DFT results

When CeRuP (space group I41md, no. 109) is calculated with r²SCAN, the magnetic moment is 0.00 μB/formula unit. When Sr4Pd3Hg (space group Pmm2, no. 25) is calculated with r²SCAN, the magnetic moment is 0.00 μB per formula unit. We ran PBEsol+SOC on IrCo3 (space group C2/m, no. 12) and found that its magnetic moment is 5.07 μB per formula unit. When Ti4Ni15Al (space group P4/mmm, no. 123) is calculated with r²SCAN, the total spin moment per formula unit is 0.22 μB. We ran r²SCAN on LiGaSiTeS3 (space group P1) and found that its total magnetic moment is 0.00 μB/formula unit. We ran r²SCAN+U+rVV10 on NiSbO(PO4) (space group C2/c, no. 15) and found that its magnetic moment is 0.00 μB per formula unit. We ran r²SCAN+rVV10 on MnBrCl (space group C2/m) and found that its total magnetization is 0.00 μB per formula unit. When ThRuTe (space group P4/nmm, no. 129) is calculated with r²SCAN+rVV10 (remark: the magnetic order is undecided), the total magnetic moment is 0.89 μB per formula unit. We ran PBE on Fe3Co2Ni (space group P4/mmm, no. 123) and found that its total magnetic moment per formula unit is 12.48 μB. When Y4C5 (space group Pbam, no. 55) is calculated with r²SCAN, the magnetic moment per formula unit is 0.00 μB. We ran r²SCAN+rVV10 on Ba2Mn3P2O2 (space group I4/mmm, no. 139) and found that its magnetic moment is 0.00 μB/formula unit. We ran HSE06 on VS2 (space group Imma, no. 74) (remark: another spin order may be lower) and found that its total magnetic moment is 1.00 μB per formula unit. We ran r²SCAN+rVV10 on FeNiCu2 (space group P4mm, no. 99) and found that its magnetic moment per formula unit is 3.45 μB. When NpAsTe (space group P21/m, no. 11) is calculated with r²SCAN+rVV10, the magnetic moment is 0.00 μB per formula unit. We ran r²SCAN+U on Li2PuCl6 (space group P42/mnm, no. 136) and found that its magnetic moment is 4.00 μB/formula unit. We ran r²SCAN on BaSnNbN3 (space group Pna21, no. 33) and found that its total spin moment is 0.00 μB per formula unit. We ran r²SCAN on GaAl3O6 (space group R3, no. 146) and found that its total magnetic moment is 0.00 μB per formula unit. We ran HSE06 on La8Ga7CrO24 (space group P-1) and found that its net magnetic moment is 3.00 μB per formula unit. We ran r²SCAN+rVV10 on AsTeI (space group P3m1, no. 156) and found that its total magnetization is 0.00 μB per formula unit. When ferroelectric RbH2AsO4 is calculated with r²SCAN, the magnetic moment is 0.00 μB per formula unit. When Hf5In2B8 (space group C2/m, no. 12) is calculated with r²SCAN, the magnetic moment is 0.00 μB/formula unit. When Li4Cr3FeO8 (space group C2, no. 5) is calculated with r²SCAN (remark: another spin order may be lower), the net magnetic moment is 2.00 μB/formula unit. We ran LDA on Fe2NiP (space group I-4) and found that its magnetic moment is 3.74 μB/formula unit. We ran PBEsol on RbCeSe2 (space group R-3m, no. 166) (remark: other calculations of this phase find no net moment) and found that its magnetic moment is 1.0 μB/formula unit. We ran SOGGA on Na4Ni5Pd (space group Cm, no. 8) (remark: another spin order may be lower) and found that its magnetic moment per formula unit is 1.93 μB. We ran r²SCAN on CaZn2P2 (space group P-3m1, no. 164) and found that its total magnetic moment per formula unit is 0.00 μB. We ran PBE+U on BaGd2PtO5 (space group P4/mbm) (remark: other calculations of this phase find no net moment) and found that its magnetic moment per formula unit is 14.00 μB. When NbN (space group Pm-3m, no. 221) is calculated with r²SCAN, the net magnetic moment is 0.00 μB per formula unit. When NiPd15BeBi7 (space group P1, no. 1) is calculated with r²SCAN, the net moment is 0.00 μB/formula unit. When K3Y2UTe6 (space group C2/m, no. 12) is calculated with r²SCAN+rVV10, the magnetic moment is 3.0 μB per formula unit. We ran HSE06 on LiCu3HfTiO6 (space group C2, no. 5) and found that its magnetic moment is 0.00 μB/formula unit. We ran r²SCAN on NbV2P (space group Cmcm, no. 63) and found that its total magnetic moment per formula unit is 0.00 μB.